Calculated properties

When La$_4$Pd$_2$N (lanthanum palladium nitride) [C2/m] is calculated with r²SCAN, the shear modulus is 22.1 GPa, the Young's modulus is 59.4 GPa, the Poisson ratio is 0.34, the density is 7.35 g/cm³, the hydrostatic bulk modulus is 62.1 GPa and the universal anisotropy index is 0.26.